Crystal, Space group, Theory, Result
Sr2Rh2P, C2/c, DFT (r2SCAN), energy above hull 36 meV/atom; cohesive energy 4.32 eV/atom; states at Fermi level 0.10 per eV per atom; unenhanced Sommerfeld coefficient 1.20 mJ/(mol K²); density 6.21 g/cm³
rhombohedral Ni3O8, R-3, r2SCAN+U, energy above hull 92 meV/atom; states at Fermi level 0.32 per eV per atom; unenhanced Sommerfeld coefficient 8.4 mJ/(mol K²); density 4.88 g/cm³